{"formula": "FeGe5N6O3", "sg": "P1", "case": "middle pair", "xc": "PET-OMat-S (machine-learned potential)", "E_int of the pair (< 0 for attraction) [eV]": 0.736}
{"formula": "Nb11ReAl4", "sg": "Immm", "case": "two dopants in close proximity", "xc": "PET-OMat-S (machine-learned potential)", "E_int of the pair (< 0 for attraction) [eV]": 0.161}
{"formula": "Ga6AlCN6", "sg": "C2", "case": "two dopants in close proximity", "xc": "r²SCAN+D3(BJ)-ATM", "remark": "doubtful", "E_int of the pair (< 0 for attraction) [eV]": -0.986}